DFT results

optB86b-vdW gives BaSr2As2S6 (space group #9) a cell volume V of 1128 Å³, a number of atoms in the cell of 44 and a volume per atom of 25.64 Å³. PET-MAD-S 1.6 (machine-learned potential) predicts that NaAuTe (sodium gold telluride) (space group #194) has a unit cell volume (Z = 2) of 160.9 Å³. rev-vdW-DF2 predicts that WZrSeTe3 (space group P3m1) has a conventional cell volume of 159.1 Å³, a number of atoms in the cell of 6 and a volume per atom of 26.52 Å³. PBEsol predicts that La4InGa3O12 (lanthanum indium gallium oxide) (space group #2) has a unit cell volume of 247.0 Å³, a number of formula units Z of 1 and a volume per atom of 12.35 Å³. PBEsol gives ScZnAlO4 (scandium zinc aluminum oxide) (space group #160) a volume of the conventional unit cell (hexagonal axes) of 237.2 Å³ and a number of atoms in the cell of 21. PBEsol predicts that Zn8Pb (space group I4/mmm) has a unit cell volume (18 atoms) of 292.2 Å³. PBEsol predicts that Sc2YN3 (space group P-3m1) has a cell volume V of 73.22 Å³ and a number of formula units Z of 1. SCAN+rVV10 predicts that SbNi2GaO6 (space group #146) has a unit-cell volume (hexagonal axes) of 305.1 Å³, a number of formula units Z of 3 and a volume per atom of 10.17 Å³. PET-MAD-S 1.6 (machine-learned potential) gives W2S5O (space group C2/m) (remark: doubtful: it relaxed to a cell whose proportions differ from the given one's by over 8%) a volume of the unit cell (Z = 2) of 408.6 Å³. LDA predicts that ordered In0.25Ga0.5Al0.25As (space group #8) has a unit cell volume (16 atoms) of 375.7 Å³. r2SCAN+U predicts that Fe17O18 (iron oxide) (space group #2) has a conventional cell volume (Z = 1) of 362.2 Å³. r2SCAN+rVV10 predicts that LiAuIn2Se4 (lithium gold indium selenide) (space group #121) has a unit cell volume (16 atoms) of 420.8 Å³ and a volume per atom of 26.30 Å³. Stillinger-Weber (force field) gives ordered Cd0.75Hg0.25S0.5Se0.5 (space group #160) a unit cell volume (hexagonal axes) of 631.0 Å³, a number of atoms in the cell of 24 and a volume per atom of 26.29 Å³. r2SCAN+D3(BJ) predicts that CdSnO2 (cadmium tin oxide) (space group #99) has a unit cell volume of 66.63 Å³, a number of atoms in the cell of 4 and a volume per atom of 16.66 Å³. r2SCAN+rVV10 predicts that Tl2Zn3Se4 (thallium zinc selenide) (space group #115) has a volume of the conventional unit cell of 223.0 Å³ and a number of atoms in the cell of 9. r2SCAN gives the Pt-Al compound Pt2Al3 (space group #164) a cell volume V (Z = 1) of 79.59 Å³ and a volume per atom of 15.92 Å³. r2SCAN+rVV10 predicts that K3Ag2CdCl9 (space group P-3m1) has a conventional cell volume of 391.2 Å³ and a number of atoms in the cell of 15. GAM predicts that LiAg2TlSe2 (space group P-3m1) has a cell volume (Z = 1) of 159.3 Å³. MACE-MPA-0 (machine-learned potential) predicts that AlPb2NbO6 (aluminum lead niobium oxide) (space group #38) has a cell volume (Z = 2) of 260.0 Å³. r2SCAN gives ZrTaN3 (zirconium tantalum nitride) (space group #186) a volume of the conventional unit cell (Z = 2) of 126.7 Å³. r2SCAN+rVV10 predicts that SnBrF (space group #62) has a unit cell volume of 293.4 Å³ and a number of atoms in the cell of 12. r2SCAN predicts that ordered Hg0.5Zn0.5Te (space group #186) has a unit cell volume of 254.5 Å³ and a number of atoms in the cell of 8. PBEsol predicts that ordered Ta0.25Nb0.75C (space group #221) has a unit cell volume of 87.98 Å³ and a number of atoms in the cell of 8. PBEsol predicts that Ba2OsBiO6 (space group R-3) (remark: not the ground state) has a conventional cell volume (hexagonal axes) of 454.0 Å³ and a number of atoms in the cell of 30. r2SCAN predicts that BaGa2P2O7 (space group R32) (remark: doubtful: the cell's symmetry or starting geometry may have kept it from a lower structure) has a conventional cell volume (hexagonal axes) of 611.1 Å³, a number of atoms in the cell of 36 and a volume per atom of 16.97 Å³. PBEsol predicts that alpha-cristobalite SiO2 has a cell volume of 175.4 Å³ and a number of formula units Z of 4. vdW-DF-C09 predicts that rhombohedral BaBiO3 has a volume of the conventional unit cell (hexagonal axes) of 502.7 Å³ and a number of atoms in the cell of 30. r2SCAN predicts that Y3CuSe6 (yttrium copper selenide) (space group #2) has a conventional cell volume (Z = 1) of 253.0 Å³ and a volume per atom of 25.30 Å³. HSEsol predicts that Os2Si3 (space group Pbcn) has a conventional cell volume of 546.0 Å³ and a number of atoms in the cell of 40. PBEsol predicts that half-Heusler TaFeSb has a volume of the unit cell of 204.2 Å³ and a number of atoms in the cell of 12. r2SCAN predicts that Sc4Zr2Pd5Pt (space group C2/m) has a unit-cell volume of 450.2 Å³ and a number of atoms in the cell of 24. PET-MAD-S 1.6 (machine-learned potential) predicts that ZnS (space group P63mc) has a cell volume V of 626.5 Å³ and a number of formula units Z of 16.